Calculated properties

1. Mg2SiO4 (Fd-3m), In substituting for Mg, 1 in 16: r²SCAN unit-cell parameter a 8.130 Å, avg. dopant–NN distance (6 neighbors) 2.257 Å, per-atom volume change ΔV/V_0 2.560 %
2. Li6V2O7 (P-1): r2SCAN+U shifted to the HSE06 gap index of refraction at 589 nm for light polarized 43° from the c-axis 1.96, real part of the refractive index at 589 nm with the electric field 44° off the a axis 2.02, index of refraction at 589 nm for light polarized 55° from the c-axis 2.18
3. Mg4Sb2O9 (P-3c1): r²SCAN C11 290 GPa, C12 109 GPa, C13 80.8 GPa, C33 284 GPa, C44 86.5 GPa, C14 10.4 GPa
4. C15 GdFe₂ (Fd3̄m): r²SCAN λ at the reflectance dip 450 nm, reflectivity at the dip 50 %
5. WPt14Cu (P4/mmm): r²SCAN EFG tensor eigenvalue V_zz for W -3.17 ×10²¹ V/m², W-site field-gradient asymmetry parameter 0.00, EFG tensor eigenvalue V_zz for Cu 0.79 ×10²¹ V/m², Cu-site field-gradient asymmetry parameter 0.00, size of the Cu NMR quadrupolar coupling C_Q 4.18 MHz, Cu NQR frequency ν_NQR (highest line) 2.09 MHz
6. quadruple perovskite TmCu3Mn4O12 (Im-3): r2SCAN+U mean Bader basin volume V_Bader of Tm 11.4 Å³, mean Bader basin volume V_Bader of Cu 9.4 Å³, mean Bader basin volume V_Bader of Mn 6.7 Å³, mean Bader basin volume V_Bader of O 10.3 Å³
7. SnS (Amm2): r2SCAN+rVV10 absorption cross section per particle volume (C_abs/V) for a small sphere immersed in water, 400 to 700 nm 7.8 μm²/μm³, absorption cross section per particle volume (C_abs/V) for a small sphere immersed in water, 700 to 1350 nm 1.1 μm²/μm³
8. HfPtSe4 (P1): rev-vdW-DF2 formation enthalpy -0.8 eV/atom
9. La6SbP2Te3 (C2/m): r2SCAN+rVV10 formation enthalpy -1.8 eV/atom
10. Na₅NpO₆ (C2/m): r²SCAN C46 -2.7 GPa
11. KAu₂SbS₄ (I222): r2SCAN+rVV10 cell volume per atom 27 Å³/atom
12. RbCuMoCl₆ (C2): r2SCAN+U+rVV10 theoretical smallest direct gap 0.85 eV
13. YCu₃Ga₂ (Cmmm): r²SCAN λ at the reflectance dip 390 nm, reflectivity at the dip 44 %
14. RbAg₂AuS₂ (C2/m): r2SCAN+rVV10 cell volume per atom 26 Å³/atom
15. MgPd₅In₂ (I4/mmm): r²SCAN unscreened Drude plasma frequency ħω_p 6.12 eV, lowest of the three principal unscreened plasma energies 5.05 eV, −ε′/ε″ (633 nm) 0.73, α_s (opaque sample) 32 %, T_vis of a 10 nm film 37 %, hyperbolic bandwidth 0.00 eV
16. La₂I₅ (P2₁/m): r2SCAN+rVV10 and PBEsol wavenumber of the most intense infrared band 118 cm-1, I_IR of the strongest band 195 km/mol, sum of IR intensities 617 km/mol, highest polar LO phonon frequency 158 cm-1